DFT results

Ba<sub>4</sub>O<sub>3</sub> (R-3m) by DFT-r2SCAN => London penetration depth without defects in r2SCAN, with any correction for spin-orbit coupling 98 nm, coherence length without defects in r2SCAN, with any correction for spin-orbit coupling 3207 nm, product of λ and the phonons' mean square energy in r2SCAN, with any correction for spin-orbit coupling 129 meV², logarithmic mean energy of the phonons that couple in r2SCAN, with any correction for spin-orbit coupling 8.8 meV